{"compound": "hafnium nitride iodide (HfNI)", "space_group": "P21/m", "method": "r2SCAN+D4", "volume of the conventional unit cell (Z = 4) [Å³]": 306.1}